{"formula": "Mg₂ScN (magnesium scandium nitride)", "sg": "R3̄m, No. 166", "xc": "PBEsol", "cell volume V (hexagonal axes) [Å³]": 207.6, "number of formula units Z": 3, "volume per atom [Å³]": 17.30}